Computed values

Task: estimate the r2SCAN+rVV10 result for AgNbBr6 (R-3).
Answer: mean Bader charge on silver atoms 0.59 e, mean Bader charge on niobium atoms 2.13 e and mean Bader charge on bromine atoms -0.45 e

Q: What does r2SCAN meta-GGA give for Sn$_4$Pd (Ccce)?
A: The abs. cross section per particle volume (small sphere in water, 400–700 nm) is 8.9 μm²/μm³ and the abs. cross section per particle volume (small sphere in water, 700–1350 nm) is 2.8 μm²/μm³.

Q: What does PET-OMat-S (machine-learned potential) give for Rb2CdO2 (I4/mmm)?
A: The lowest optical phonon frequency at Γ (imaginary shown as negative) is 60.34 cm^-1, the directionally averaged lattice thermal conductivity κ$_L$ at 300 K is 1.310 W/(m K), the lattice thermal conductivity κ$_⊥$ (normal to c) at 300 K is 1.011 W/(m K), the κ$_{ph}$ ∥ c at 300 K is 1.907 W/(m K) and the Tr(κ$_L$)/3 at 300 K with zero isotopic mass variance is 1.314 W/(m K).

Task: estimate the r2SCAN+rVV10 result for AlGaNa$_2$Se$_4$ (I-4).
Answer: gallium 4s occupation number per atom 1.0, occupied Ga 4s band center relative to the valence band maximum -6.85 eV, gallium 4p occupation number per atom 1.7, aluminum 3p occupation number per atom 1.7, selenium 4p occupation number per atom 4.8 and occupied Se 4p band center relative to the valence band maximum -1.70 eV

Q: What does r2SCAN+rVV10 give for the interface between Pt(111) and C40-structured VSi$_2$(11−21) (remark: this method failed its lab check)?
A: The work of separation (WoS) is 4.46 J/m^2, the work of adhesion (capped at twice the metal surface energy) is 4.20 J/m^2 and the θ$_c$ is 0 degrees.

Task: estimate the rVV10 result for C$_2$H$_6$Zn (P2$_1$/c) (remark: doubtful).
Answer: directionally averaged hole effective mass (harmonic mean) 2.628 m_e

Task: estimate the r2SCAN meta-GGA result for AlCaLiN$_2$ (P2$_1$/c) (300 K).
Answer: heat-carrier mean free path (median) 53 nm, thermal-conductivity-weighted median phonon group velocity 5.4 km s⁻¹ and median τ of heat-carrying phonons 9.3 ps

Q: What does r2SCAN meta-GGA give for Mn$_2$AsP (Pmmn)?
A: The average volume of manganese atoms by Bader partitioning is 10.8 Å^3, the average volume of arsenic atoms by Bader partitioning is 22.1 Å^3 and the average volume of phosphorus atoms by Bader partitioning is 19.7 Å^3.